First-principles data

r²SCAN run on Al2AgSc2 in P4/mbm finished: EFG tensor eigenvalue Vzz for Al = -1.81 ×10²¹ V/m², asymmetry parameter η of the Al EFG tensor = 0.35, magnitude of the Al quadrupole coupling constant = 6.43 MHz, highest nuclear quadrupole resonance frequency of aluminum = 1.88 MHz
r²SCAN run on Ga2ZnSe2Te2 in P1 finished: ΔEf = -0.6 eV atom⁻¹
r²SCAN run on Pd5AgGe in P4/mmm finished: reflectivity at 450 nm = 52 %, reflectivity at 550 nm = 58 %, reflectivity at 633 nm = 59 %, reflectivity at 650 nm = 60 %
r²SCAN run on GaRhSc in Pnma finished: ωp = 3.37 eV, rms band velocity at the Fermi level = 3.34 ×10⁵ m/s, λ × ρ0 = 15.5 ×10⁻¹⁶ Ω m², lowest Drude plasma frequency = 2.68 eV, max. plasma freq. = 4.05 eV, best-axis ρλ = 11.4 ×10⁻¹⁶ Ω m²
r2SCAN+rVV10 run on C12H30I4N2 in C2/m finished: n(C 2p) per atom summed over filled states = 3.1, occupied C 2p band centre relative to the VBM = -5.48 eV, n(H 1s) per atom summed over filled states = 0.7, occupied H 1s band centre relative to the VBM = -5.66 eV, n(N 2p) per atom summed over filled states = 2.4, occupied N 2p band centre relative to the VBM = -6.67 eV
PBEsol run on Hg6SSe2Te3 in Pm finished: wavenumber of the lowest-lying optical phonon at the Brillouin zone centre (negative if imaginary) = 14.08 cm^-1
r²SCAN run on ZnCdMg14O16 in P4/mmm finished: mean atoms-in-molecules (AIM) basin volume for Mg = 4.5 Å^3, mean atoms-in-molecules (AIM) basin volume for Cd = 12.2 Å^3, mean atoms-in-molecules (AIM) basin volume for Zn = 8.6 Å^3, mean atoms-in-molecules (AIM) basin volume for O = 14.0 Å^3
HSE06 run on KRbCl2F8 in I-4 finished: calculated min. direct gap = 5.48 eV, bandgap calculated with spin–orbit coupling (SOC) = 5.35 eV
OFR2 run on AlScN2 in P3m1, (11-20)-plane biaxial strain: +2% finished: cell volume per atom = 13 Å^3/atom
r2SCAN+rVV10 run on tetragonal GeO2(100) grown on rhombohedral LiTaO3(11-20) finished: interface separation energy = 2.63 J m⁻², d_min (film–substrate) = 1.80 angstrom, interface dipole barrier = 1.34 eV
HSE06 run on (110)-oriented Al2CuNi surface in P4/mmm, 4.1 Å thick finished: vacuum work function = 4.8 eV
r2SCAN+rVV10 run on BaGa2I8 in C2/m finished: me* at 5° from the (100) plane normal = 0.29 m_0, electron m* (∥ b) = 0.53 m_0, effective mass of electrons at an angle of 5° to the crystallographic c axis = 0.69 m_0